Compound & Symmetry & Functional & Result \\
\hline
MnCuFe3Al3 & Imm2 & MACE-MPA-0 (machine-learned potential) & cell volume 195.2 Å³; number of atoms in the cell 16 \\
NiTiTe4 & P2/m & DFT (PBEsol) & conventional cell volume (Z = 1) 144.9 Å³ \\
K2O2 & Cmce & revPBE & cell volume (16 atoms) 334.9 Å³ \\
InS & Pnnm & DFT (r2SCAN) & cell volume V 198.8 Å³; number of atoms in the cell 8 \\
GaHg2AgTe4 & I-42m & DFT (r2SCAN) & unit-cell volume (16 atoms) 528.8 Å³ \\
Al3N2As & P3m1 & DFT (PBEsol) & cell volume V 81.38 Å³; number of atoms in the cell 6 \\
Cu3Au-type Pt3Ti & - & DFT (r2SCAN) & unit cell volume 60.45 Å³; number of atoms in the cell 4 \\
In3ScSe6 & R3m & r2SCAN+D3(BJ) & unit cell volume (hexagonal axes, 30 atoms) 756.1 Å³ \\